Calculated properties

* NbTe3 (No. 63): r2SCAN+rVV10 ΔE_hull 65 meV per atom, energy of cohesion 3.95 eV/atom, DOS at the Fermi level 0.35 per eV per atom, γ_band 3.32 mJ/(mol K²), mass per unit volume 7.14 g cm⁻³, spin-orbit-corrected formation energy per atom -0.376 eV/atom
* hexagonal barium titanium selenide (BaTiSe3): PBEsol+DMFT electronic specific-heat coefficient γ 2.715 mJ/(mol K²)
* BaMn2FeSi2O9 (No. 5): r2SCAN+U constant-volume heat capacity (Cv, 50 K) 44 J/(mol K), constant-volume heat capacity (Cv, 100 K) 114 J/(mol K), constant-volume heat capacity (Cv, 200 K) 213 J/(mol K), constant-volume heat capacity (Cv, 298 K) 268 J/(mol K), constant-volume heat capacity (Cv, 600 K) 336 J/(mol K), constant-volume heat capacity (Cv, 1000 K) 358 J/(mol K)
* FeCoAl2, (110)-cut slab, ~8 Å thick, outermost Co replaced by Pt: PBEsol+DMFT electronic specific-heat coefficient γ 21.192 mJ/(mol K²)
* FeRu3Si4 (No. 229): GGA-PBEsol linear CTE α_avg (300 K) 8.517 ppm/°C, Gruneisen gamma at 300 K 2.261, C_p at 300 K 178.64 J/(mol K), entropy at 298.15 K 184.40 J/(mol K)
* Ti5NbC5 (No. 12): r²SCAN ΔE_hull 32 meV per atom, energy of cohesion 7.08 eV/atom, DOS at the Fermi level 0.34 per eV per atom, γ_band 8.9 mJ/(mol K²), mass per unit volume 5.25 g cm⁻³
* Ca3Au9Sn2 (No. 71): r²SCAN ΔE_hull 40 meV per atom, energy of cohesion 3.64 eV/atom, DOS at the Fermi level 0.34 per eV per atom, γ_band 11.2 mJ/(mol K²), mass per unit volume 11.61 g cm⁻³, spin-orbit-corrected formation energy per atom -0.524 eV/atom
* Mg3Zn2Ga2 (No. 71): r²SCAN ΔE_hull 43 meV per atom, energy of cohesion 2.09 eV/atom, DOS at the Fermi level 0.27 per eV per atom, γ_band 4.41 mJ/(mol K²), mass per unit volume 4.52 g cm⁻³
* Fe6Si3N2 (No. 166), at 6 GPa: PBEsol+DMFT electronic specific-heat coefficient γ 91.53 mJ/(mol K²)
* ZrV4Mo (F-43m): r²SCAN ΔE_hull 86 meV per atom, energy of cohesion 4.98 eV/atom, DOS at the Fermi level 1.54 per eV per atom, γ_band 21.72 mJ/(mol K²), mass per unit volume 7.10 g cm⁻³
* BaCa6Mg2 (No. 12): r²SCAN ΔE_hull 34 meV per atom, energy of cohesion 2.01 eV/atom, DOS at the Fermi level 1.00 per eV per atom, γ_band 21.24 mJ/(mol K²), mass per unit volume 1.94 g cm⁻³
* La6NiIr2Pt (No. 146): r²SCAN ΔE_hull 55 meV per atom, energy of cohesion 5.48 eV/atom, DOS at the Fermi level 0.71 per eV per atom, γ_band 16.8 mJ/(mol K²), mass per unit volume 8.16 g cm⁻³, spin-orbit-corrected formation energy per atom -0.637 eV/atom
* Sr3CaMnO6 (R-3c): r2SCAN+U vib. entropy (50 K) 12 J/(mol K), vib. entropy (100 K) 55 J/(mol K), vib. entropy (200 K) 152 J/(mol K), vib. entropy (298 K) 234 J/(mol K), vib. entropy (600 K) 406 J/(mol K), vib. entropy (1000 K) 541 J/(mol K)
* NaFeP (No. 129): PBEsol+DMFT electronic specific-heat coefficient γ 3.648 mJ/(mol K²)
* Cu4SBr3 (Pmn21): r²SCAN ΔE_hull 35 meV per atom, energy of cohesion 3.16 eV/atom, DOS at the Fermi level 0.66 per eV per atom, γ_band 12.40 mJ/(mol K²), mass per unit volume 5.09 g cm⁻³
* Zr2O (P-31m): r²SCAN ΔE_hull 0.0 meV per atom, energy of cohesion 6.73 eV/atom, DOS at the Fermi level 0.33 per eV per atom, γ_band 2.37 mJ/(mol K²), mass per unit volume 6.91 g cm⁻³
* Rb3Al2(PO4)3 (Cmc21): r²SCAN vib. entropy (50 K) 64 J/(mol K), vib. entropy (100 K) 160 J/(mol K), vib. entropy (200 K) 314 J/(mol K), vib. entropy (298 K) 436 J/(mol K), vib. entropy (600 K) 706 J/(mol K), vib. entropy (1000 K) 938 J/(mol K)
* Ba5La (No. 8): r²SCAN ΔE_hull 44 meV per atom, energy of cohesion 2.31 eV/atom, DOS at the Fermi level 0.82 per eV per atom, γ_band 11.64 mJ/(mol K²), mass per unit volume 3.80 g cm⁻³
* Sr2In4Ga3Al (P-4m2): r²SCAN ΔE_hull 46 meV per atom, energy of cohesion 2.92 eV/atom, DOS at the Fermi level 0.19 per eV per atom, γ_band 4.5 mJ/(mol K²), mass per unit volume 5.77 g cm⁻³
* MgZrN2 (No. 62): r²SCAN constant-volume heat capacity (Cv, 50 K) 6.0 J/(mol K), constant-volume heat capacity (Cv, 100 K) 23.6 J/(mol K), constant-volume heat capacity (Cv, 200 K) 56.4 J/(mol K), constant-volume heat capacity (Cv, 298 K) 74.0 J/(mol K), constant-volume heat capacity (Cv, 600 K) 92.0 J/(mol K), constant-volume heat capacity (Cv, 1000 K) 96.8 J/(mol K)
* A15 V3Pd: PBEsol+DMFT electronic specific-heat coefficient γ 27.380 mJ/(mol K²)
* La6In5Ge (No. 65): r²SCAN ΔE_hull 71 meV per atom, energy of cohesion 3.94 eV/atom, DOS at the Fermi level 0.72 per eV per atom, γ_band 20.4 mJ/(mol K²), mass per unit volume 6.85 g cm⁻³
* Mo3NiPtN (No. 198): r²SCAN ΔE_hull 0.0 meV per atom, energy of cohesion 5.73 eV/atom, DOS at the Fermi level 0.28 per eV per atom, γ_band 4.02 mJ/(mol K²), mass per unit volume 12.13 g cm⁻³, spin-orbit-corrected formation energy per atom -0.392 eV/atom
* LiRaYS3 (Cmcm): r²SCAN vib. entropy (50 K) 22.8 J/(mol K), vib. entropy (100 K) 63.6 J/(mol K), vib. entropy (200 K) 135.0 J/(mol K), vib. entropy (298 K) 186.6 J/(mol K), vib. entropy (600 K) 286.2 J/(mol K), vib. entropy (1000 K) 361.2 J/(mol K)
* SrNi2Si3 (Cmcm): r²SCAN ΔE_hull 47 meV per atom, energy of cohesion 4.68 eV/atom, DOS at the Fermi level 0.20 per eV per atom, γ_band 2.82 mJ/(mol K²), mass per unit volume 5.25 g cm⁻³
* Rb2CoO3 (No. 64): r2SCAN+U vib. entropy (50 K) 25.2 J/(mol K), vib. entropy (100 K) 68.4 J/(mol K), vib. entropy (200 K) 135.0 J/(mol K), vib. entropy (298 K) 183.0 J/(mol K), vib. entropy (600 K) 277.8 J/(mol K), vib. entropy (1000 K) 351.6 J/(mol K)
* amorphous In0.88Zn0.12O1.44: r2SCAN+rVV10 (remark: a learned potential made the glass) vibrational entropy S_vib at 300 K 2.74 k_B per atom, vibrational zero-point energy 59.1 meV per atom
* Zr4Ru3Rh (No. 47): r²SCAN ΔE_hull 25 meV per atom, energy of cohesion 6.62 eV/atom, DOS at the Fermi level 0.51 per eV per atom, γ_band 9.60 mJ/(mol K²), mass per unit volume 9.20 g cm⁻³
* TiNb3 (No. 225): GGA-PBEsol lowest ω_opt(Γ) (< 0 if imaginary) 119.7 cm-1, linear CTE α_avg (300 K) 8.632 ppm/°C, Gruneisen gamma at 300 K 1.745, C_p at 300 K 101.64 J/(mol K), entropy at 298.15 K 149.12 J/(mol K)
* HfTi2Rh (No. 71): r²SCAN ΔE_hull 24 meV per atom, energy of cohesion 5.77 eV/atom, DOS at the Fermi level 0.77 per eV per atom, γ_band 7.24 mJ/(mol K²), mass per unit volume 9.18 g cm⁻³, spin-orbit-corrected formation energy per atom -0.486 eV/atom
* γ′-AlCo3: PBEsol+DMFT electronic specific-heat coefficient γ 42.04 mJ/(mol K²)
* Li3Pt2In3 (R3m): r²SCAN ΔE_hull 0.0 meV per atom, energy of cohesion 3.55 eV/atom, DOS at the Fermi level 0.30 per eV per atom, γ_band 5.76 mJ/(mol K²), mass per unit volume 9.34 g cm⁻³, spin-orbit-corrected formation energy per atom -0.624 eV/atom